First-principles data

r2SCAN meta-GGA gives SnCd₃Se₄ (I4̄2m, No. 121) a unit-cell volume of 497.4 Å³ and a number of formula units Z of 2.
DFT-LDA gives Ca3SiO (Pm-3m) a unit-cell volume (5 atoms) of 97.89 Å³.
rSCAN predicts that CsCl-type AlIr has a unit-cell volume (2 atoms) of 26.89 Å³.
r2SCAN meta-GGA predicts that BeNb₅Si₂ (I4/mcm, No. 140) has a unit-cell volume (Z = 4) of 506.6 Å³.
r2SCAN+rVV10 gives InBa₂N (Cmcm, No. 63) a unit-cell volume of 471.8 Å³ and a number of formula units Z of 4.
DFT (PBEsol) gives Sn₂GeSi₇ (R3m, No. 160) a unit-cell volume (hexagonal axes) of 687.3 Å³ and a number of formula units Z of 3.
r2SCAN+U gives Ni2Al2O2(AsO3)(AsO4) (P21/m) a unit-cell volume of 337.5 Å³, a number of atoms in the cell of 30 and a volume per atom of 11.25 Å³.
DFT-LDA gives TiS2O6 (P-3m1) a unit-cell volume of 117.0 Å³ and a number of formula units Z of 1.
r2SCAN+rVV10 gives alpha-LaB₃O₆ a unit-cell volume of 418.0 Å³ and a number of atoms in the cell of 40.
r2SCAN meta-GGA gives PbHg₂Hf₃Sc₃B₈N (P3m1, No. 156) a unit-cell volume (Z = 1) of 236.7 Å³.
SevenNet-l3i5 (machine-learned potential) gives SrCs₂Se₂O₈ (R3̄m, No. 166) a unit-cell volume (hexagonal axes) of 736.9 Å³ and a number of atoms in the cell of 39.
EAM (force field) predicts that AlNi (R3̄m, No. 166) (remark: doubtful: it relaxed to a cell whose proportions differ from the given one's by over 8%) has a unit-cell volume (hexagonal axes) of 82.85 Å³ and a number of atoms in the cell of 6.
r2SCAN+D3(BJ) gives Ti₄HfS₃Se₇ (P3m1, No. 156) a unit-cell volume of 324.7 Å³, a number of formula units Z of 1 and a volume per atom of 21.65 Å³.
MACE-MPA-0 (machine-learned potential) gives CuBaBSe₃ (C2/m, No. 12) a unit-cell volume of 627.9 Å³, a number of atoms in the cell of 24 and a volume per atom of 26.16 Å³.
DFT (PBEsol) gives SiGa (F4̄3m, No. 216) (remark: doubtful) a unit-cell volume of 174.0 Å³ and a number of formula units Z of 4.
r2SCAN meta-GGA gives Ta3VO10 (P1) a unit-cell volume (Z = 1) of 161.6 Å³.